Simulation summary

DFT-r2SCAN run on ZrRhPtIn in F-43m, No. 216 finished: absorption cross section per unit volume of a small sphere in water from 400 to 700 nm = 12 μm²/μm³, absorption cross section per unit volume of a small sphere in water from 700 to 1350 nm = 9.6 μm²/μm³
DFT-r2SCAN run on Zn5Ga2Al4 in C2/m, No. 12 finished: absorption cross section per unit volume of a small sphere in water from 400 to 700 nm = 5.3 μm²/μm³, absorption cross section per unit volume of a small sphere in water from 700 to 1350 nm = 1.5 μm²/μm³
DFT-r2SCAN run on Li8CdTl3 in Cm, No. 8 finished: absorption cross section per unit volume of a small sphere in water from 400 to 700 nm = 25 μm²/μm³, absorption cross section per unit volume of a small sphere in water from 700 to 1350 nm = 5.7 μm²/μm³
DFT-r2SCAN run on Sc2MgZr in R3m finished: absorption cross section per unit volume of a small sphere in water from 400 to 700 nm = 22 μm²/μm³, absorption cross section per unit volume of a small sphere in water from 700 to 1350 nm = 4.3 μm²/μm³
DFT-r2SCAN run on Cu4AgZn5 in P4/mmm finished: absorption cross section per unit volume of a small sphere in water from 400 to 700 nm = 26 μm²/μm³, absorption cross section per unit volume of a small sphere in water from 700 to 1350 nm = 0.48 μm²/μm³
DFT-r2SCAN run on La2MgPd in P4/mmm, No. 123 finished: absorption cross section per unit volume of a small sphere in water from 400 to 700 nm = 21 μm²/μm³, absorption cross section per unit volume of a small sphere in water from 700 to 1350 nm = 6.8 μm²/μm³
DFT-r2SCAN run on TiTaRh in Cmcm finished: absorption cross section per unit volume of a small sphere in water from 400 to 700 nm = 11 μm²/μm³, absorption cross section per unit volume of a small sphere in water from 700 to 1350 nm = 3.8 μm²/μm³
DFT-r2SCAN run on Sr2PdPt4Sn3 in P-4m2, No. 115 finished: absorption cross section per unit volume of a small sphere in water from 400 to 700 nm = 26 μm²/μm³, absorption cross section per unit volume of a small sphere in water from 700 to 1350 nm = 6.6 μm²/μm³
DFT-r2SCAN run on SrAgZnGe2 in I-4m2, No. 119 finished: absorption cross section per unit volume of a small sphere in water from 400 to 700 nm = 12 μm²/μm³, absorption cross section per unit volume of a small sphere in water from 700 to 1350 nm = 9.1 μm²/μm³
DFT-r2SCAN run on Ca2Pt3Ge2 in C2/m finished: absorption cross section per unit volume of a small sphere in water from 400 to 700 nm = 20 μm²/μm³, absorption cross section per unit volume of a small sphere in water from 700 to 1350 nm = 6.4 μm²/μm³
DFT-r2SCAN run on Ca2HfTiAs4 in P2/m, No. 10 finished: absorption cross section per unit volume of a small sphere in water from 400 to 700 nm = 14 μm²/μm³, absorption cross section per unit volume of a small sphere in water from 700 to 1350 nm = 5.3 μm²/μm³
DFT-r2SCAN run on LaNi2GeAs in P4/nmm, No. 129 finished: absorption cross section per unit volume of a small sphere in water from 400 to 700 nm = 18 μm²/μm³, absorption cross section per unit volume of a small sphere in water from 700 to 1350 nm = 9.0 μm²/μm³
DFT-r2SCAN run on SrIrZnGa2 in P4/mmm, No. 123 finished: absorption cross section per unit volume of a small sphere in water from 400 to 700 nm = 9.1 μm²/μm³, absorption cross section per unit volume of a small sphere in water from 700 to 1350 nm = 4.5 μm²/μm³
DFT-r2SCAN run on BaLaAu10 in Pmmm, No. 47 finished: absorption cross section per unit volume of a small sphere in water from 400 to 700 nm = 27 μm²/μm³, absorption cross section per unit volume of a small sphere in water from 700 to 1350 nm = 6.0 μm²/μm³
r²SCAN+rVV10 run on La4BiAs2P in P2/m, No. 10 finished: absorption cross section per unit volume of a small sphere in water from 400 to 700 nm = 10 μm²/μm³, absorption cross section per unit volume of a small sphere in water from 700 to 1350 nm = 4.9 μm²/μm³
DFT-r2SCAN run on TiNiIrZn in I-4m2 finished: absorption cross section per unit volume of a small sphere in water from 400 to 700 nm = 11 μm²/μm³, absorption cross section per unit volume of a small sphere in water from 700 to 1350 nm = 4.5 μm²/μm³